Compound & Theory & Remark & Sheet carrier concentration [10¹²/cm²] & Average potential barrier height [eV] & Minimum rumpling of a nitride plane [Å] & Depth of the two-dimensional electron system (2DES) [Å] & Intersubband energy separation ΔE [eV] \\
\hline
NbN/AlN/GaN heterostructure under +0% strain with seven AlN monolayers and In in monolayer 3 of the channel & PBE & planes in order from the GaN & 20.4 & 1.62 & 0.58 & 5.85 & 0.947 \\